crystal & symmetry & theory & E$_f$ [eV per atom] \\
\hline
Na2ZnBr2I2 & P1 & r2SCAN & -1.4 \\
LiCaCrF6 & P-31c & HSE06 & -3.4 \\